First-principles data

Within WC, the (111) surface of TiGa3 (Pm-3m) (4.5 Å film) is found to have an E_vac − E_F of 4.36 eV.
the (110) ordered Zr0.5Ti0.5N surface (No. 123) (8.8 Å thick film) was studied in PBE, where its E_vac − E_F equals 2.25 eV.
The (001) surface of Pt2Mo-type VNi2 (Immm) (7.5 Å film) was studied in PBEsol, where its E_vac − E_F equals 5.00 eV.
Experiment gives the (111) surface of Ni (Fm-3m) a work function of 5.22 eV (fcc, single crystal, (111) face, thermionic emission). Within LDA, the (111) Ni surface (No. 225) (10.2 Å thick film) is found to have an E_vac − E_F of 5.12 eV.
Within PBE, the (100) surface of ZrTiGe2Si2 (C2) (6.6 Å film) is found to have an E_vac − E_F of 4.08 eV.
Within PBE, the (111) surface of AcIr2B2 (Fddd) is found to have an E_vac − E_F of 2.37 eV.
The (111) surface of GdPd3 (Pm-3m) (4.7 Å film) was studied in PBEsol, where its E_vac − E_F equals 3.93 eV.
Within PBE, the (110) surface of ThRh3 (Pm-3m) is found to have an E_vac − E_F of 3.86 eV.